DyCoSi<sub>3</sub> (dysprosium cobalt silicide) (No. 107) | PBEsol+DMFT | coefficient of the T-linear term in the electronic heat capacity 3.875 mJ/(mol K²)
Fe4GaAlN2 (P-6m2) | PBEsol+DMFT | coefficient of the T-linear term in the electronic heat capacity 27.104 mJ/(mol K²)
Y<sub>2</sub>Co<sub>3</sub>Al intermetallic (No. 166) | PBEsol+DMFT | coefficient of the T-linear term in the electronic heat capacity 16.530 mJ/(mol K²)
ordered Ta<sub>0.5</sub>Nb<sub>0.5</sub>P(0 1 0) (No. 7), 4.7 Å film | PBEsol+DMFT | coefficient of the T-linear term in the electronic heat capacity 1.156 mJ/(mol K²)
Re4CrSi3 (I4/mcm) | PBEsol+DMFT | coefficient of the T-linear term in the electronic heat capacity 16.624 mJ/(mol K²)
HfNbO4 (I-4m2), at 4 GPa | PBEsol+DMFT | coefficient of the T-linear term in the electronic heat capacity 31.788 mJ/(mol K²)
V<sub>2</sub>Mn<sub>3</sub>Al intermetallic (No. 65), -0.8% uniaxial strain along [100] | PBEsol+DMFT | coefficient of the T-linear term in the electronic heat capacity 49.062 mJ/(mol K²)
V2AlC MAX phase (P63/mmc), +3% uniaxial strain along [1-100] | PBEsol+DMFT | coefficient of the T-linear term in the electronic heat capacity 6.740 mJ/(mol K²) [experimental value: unstrained V2AlC (MAX phase, P63/mmc): Sommerfeld coefficient 9.08 mJ/(mol K²) (low-temperature heat capacity)]
Nb2Rh2BiSb (P-4m2) | PBEsol+DMFT | coefficient of the T-linear term in the electronic heat capacity 35.178 mJ/(mol K²)
Co<sub>3</sub>Ag<sub>2</sub>Cu<sub>2</sub> intermetallic (No. 8), at 5 GPa | PBEsol+DMFT | coefficient of the T-linear term in the electronic heat capacity 102.13 mJ/(mol K²)
CoAuCu<sub>3</sub>In intermetallic (No. 156) | PBEsol+DMFT | coefficient of the T-linear term in the electronic heat capacity 72.72 mJ/(mol K²)
Zr2V2CN3 (Pm) | PBEsol+DMFT | coefficient of the T-linear term in the electronic heat capacity 11.144 mJ/(mol K²)
TiTa3Co7Cu (P3m1) | PBEsol+DMFT | coefficient of the T-linear term in the electronic heat capacity 62.47 mJ/(mol K²)
Zr<sub>3</sub>Co<sub>3</sub>Zn<sub>2</sub>Hg intermetallic (No. 38) | PBEsol+DMFT | coefficient of the T-linear term in the electronic heat capacity 22.743 mJ/(mol K²)
PtRhAl<sub>2</sub> intermetallic (No. 225) | PBEsol+DMFT | coefficient of the T-linear term in the electronic heat capacity 6.028 mJ/(mol K²)
TiOsIn<sub>2</sub> intermetallic (No. 216) | PBEsol+DMFT | coefficient of the T-linear term in the electronic heat capacity 0.836 mJ/(mol K²)